Formula & Symmetry & Theory & Result \\
\hline
rock-salt AgCl & Fm$\bar{3}$m & LDA & unit cell volume (8 atoms) 153.5 Å³ \\
Hf$_3$Si$_2$ & P4/mbm & r2SCAN0 & unit cell volume 179.4 Å³; number of atoms in the cell 10; volume per atom 17.94 Å³ \\